at 0 K, r²SCAN+rVV10 gives AgI (P63mc) a max. clamped EO coefficient r_ij of 0.62 pm/V, a largest n³r at constant strain of 6.9 pm/V and a constant-strain n³r normalised by the permittivity along the field for the most favourable direction of 1.19 pm/V.